{"formula": "ZrSc3In2Al2", "sg": "I4mm", "xc": "DFT (PBEsol)", "bulk modulus B_0 [GPa]": 84}
{"formula": "Sc2Ir5InSi2", "sg": "P4/mbm", "xc": "DFT (r2SCAN)", "bulk modulus B_0 [GPa]": 210}
{"formula": "LaPdPtGe2", "sg": "P4/nmm", "xc": "DFT (r2SCAN)", "bulk modulus B_0 [GPa]": 129}
{"formula": "ErSnGe", "sg": "Cmcm", "xc": "DFT (r2SCAN)", "bulk modulus B_0 [GPa]": 74}
{"formula": "Sc4Rh3Au", "sg": "Pmmm", "xc": "DFT (r2SCAN)", "bulk modulus B_0 [GPa]": 140}
{"formula": "C24H24O18Yb2", "sg": "P-1", "xc": "r²SCAN+rVV10", "bulk modulus B_0 [GPa]": 29}
{"formula": "ScSnO2F", "sg": "P4mm", "xc": "DFT (r2SCAN)", "bulk modulus B_0 [GPa]": 55}
{"formula": "BiCoGeO5", "sg": "Pbam", "xc": "r²SCAN+U", "bulk modulus B_0 [GPa]": 184}
{"formula": "UNiSn2", "sg": "P4/nmm", "xc": "DFT (PBEsol)", "remark": "not the ground state", "bulk modulus B_0 [GPa]": 93}
{"formula": "Ca2Rh3AlSi4", "sg": "P-4m2", "xc": "DFT (r2SCAN)", "bulk modulus B_0 [GPa]": 124}
{"formula": "Sr3Mg7Pt4", "sg": "C2/m", "xc": "DFT (r2SCAN)", "bulk modulus B_0 [GPa]": 57}
{"formula": "ZnBeGe2N4", "sg": "Pc", "xc": "r²SCAN+rVV10", "bulk modulus B_0 [GPa]": 199}
{"formula": "pseudocubic Si3P4", "sg": "P-43m", "xc": "MACE-MPA-0 (machine-learned potential)", "bulk modulus B_0 [GPa]": 73}
{"formula": "Hf2BiAs", "sg": "P6_3/mmc", "xc": "DFT (r2SCAN)", "bulk modulus B_0 [GPa]": 113}
{"formula": "La4Pt3Au5", "sg": "Pm", "xc": "DFT (r2SCAN)", "bulk modulus B_0 [GPa]": 97}
{"formula": "V2OF5", "sg": "P1", "xc": "r²SCAN+U", "bulk modulus B_0 [GPa]": 29}